Simulation summary

Task: estimate the r2SCAN with HSE06 band edges result for C on O's site in pseudowollastonite-type BaGeO3 (space group C2/c) (site 8f at 0.11 0.31 0.75).
Answer: unpaired electrons (charge +4) 0.00, unpaired electrons (charge +3) 1, unpaired electrons (charge +2) 0.00, unpaired electrons (charge +1) 1, unpaired electrons (charge 0) 0.00 and unpaired electrons (charge -1) 1

Task: estimate the r2SCAN+rVV10 result for tetragonal MgPt$_{2}$Al(100) (space group I4/mmm) (10.2 Å thick film).
Answer: density of states within about 0.2 eV of the Fermi level 0.401 states/eV per atom

Task: estimate the DFT (PBEsol) result for trigonal GaB$_{2}$P$_{3}$ (space group P3m1) (biaxially strained by -1.6% in the (0001) plane).
Answer: lowest optical phonon at the zone centre (negative if imaginary) 102.5 cm⁻¹

Q: What does r2SCAN+rVV10 shifted to the HSE06 gap give for trigonal CeHgBr$_{6}$ (space group P$\bar{3}$1m)?
A: The refractive index at 589 nm (across c) is 2.28 and the refractive index at 589 nm (along c) is 2.45.